DFT results

Calculations on the (110) surface of Ta5Mn4Rh in P4/mmm (8.5 Å film) with r²SCAN+rVV10 yield a near-Fermi-level density of states (DOS, window half-width ≈ 0.2 eV) of 0.695 states/eV per atom.
Calculations on a (001) slab of CuIrCo2Zr8 in C222 (terminated by 2 Zr over Zr) with r2SCAN yield a WF of 3.4 eV.
Calculations on KFe3C4O12 in C2 with r²SCAN+U yield a Néel transition temperature of 34 K, a magnetic ordering temperature in the mean-field approximation of 58 K, an asymptotic Curie temperature of -41 K, a bandwidth of the spin-wave dispersion of 6.6 meV, a maximum magnon velocity v_max of 1.6 km/s and a lowest spin-wave speed c_min of 0.27 km/s.
Calculations on ZnP in P-1 (for T = 600 K) with r2SCAN yield a frequency at which the normalised accumulated lattice thermal conductivity reaches 50% of 55 cm⁻¹ and a frequency at which the normalised accumulated lattice thermal conductivity reaches 90% of 136 cm⁻¹.
With r²SCAN with HSE06 band edges, we obtain for Pd on Bi's site in Bi2PdZrO6 in C2 an E_ZPL (electron capture, initial charge -1) of 1.61 eV, a relaxation energy for electron capture in charge state -1 of 1.20 eV, an average vibrational quantum for electron capture by a centre of charge -1 of 30 meV, a Huang–Rhys factor (lower bound) for electron capture in the -1 charge state of 39.6 and a classical electron capture barrier ΔEb (initial charge -1) of 0.03 eV.
Calculations on Cd on In's site in AgMg2InTe4 in I-42m with r²SCAN+rVV10, against HSE06's band edges yield a donor level below the CBM of 1.98 eV.
With r2SCAN, we obtain for Ru3Co in Pmmn a (ρλ)_max (worst transport axis) of 15.6 ×10⁻¹⁶ Ω m².
With HSE06, we obtain for Ra2LaRuO6 in Fm-3m (remark: not the ground state) a cell volume per atom of 16 Å³ per atom.